Computed values

formula & functional & shortest distance across [Å] & interface dipole [eV] \\
\hline
HfIr$_3$(100) on YN(100) & r²SCAN+rVV10 & 2.29 & 1.92 \\